DFT results

When orthorhombic intermetallic MgPtZn₃ [Cmcm] is calculated with r²SCAN, the theoretical band gap is 0.00 eV. When Ca2Ag3 [R-3m] is calculated with r²SCAN, the theoretical band gap is 0.00 eV. We ran HSE on orthorhombic C₁₂H₈N₄O [Fdd2] and found that its theoretical band gap is 4.51 eV. When trigonal cesium scandium manganese bromide (CsScMnBr₆) [P312] is calculated with HSE, the theoretical band gap is 4.10 eV. When BaSiP2 [I-42d] is calculated with HSE, the theoretical band gap is 1.51 eV. We ran r²SCAN on orthorhombic intermetallic ScCo [Cmcm] and found that its theoretical band gap is 0.00 eV. Experimentally, ScCo (CsCl type, Pm-3m) has a band gap of 0 eV (a metal, no gap). When VNb2WSe8 [Pmm2] is calculated with PBEsol+SOC, the theoretical band gap is 0.00 eV. We ran r²SCANh on ZnAlON [Pca21] and found that its theoretical band gap is 3.53 eV. We ran r²SCAN+rVV10 on rhombohedral SnSb₂Te₄ [R-3m] and found that its theoretical band gap is 0.35 eV. We ran HSE06+D3(BJ) on trigonal Pt₃Nb₂S₄Se₆ [P3m1] and found that its theoretical band gap is 0.00 eV. When Ca2Mg2ThGe3O12 [Ibca] is calculated with HSE, the theoretical band gap is 4.85 eV. When tetragonal TiOF [P4/mmm] is calculated with r²SCAN, the theoretical band gap is 0.00 eV. When tetragonal intermetallic Ba₂RhPdGa [P4/nmm] is calculated with r²SCAN+SOC, the theoretical band gap is 0.00 eV. We ran HSE on tetragonal barium hafnium oxide (Ba₃Hf₂O₇) [I4/mmm] and found that its theoretical band gap is 5.19 eV. When the (10-11) surface of LaC8 [P6/mmm] (12.7 Å film) is calculated with HSE, the theoretical band gap is 0.00 eV. When tetragonal intermetallic WNi₈ [I4/mmm] is calculated with LDA, the theoretical band gap is 0.00 eV.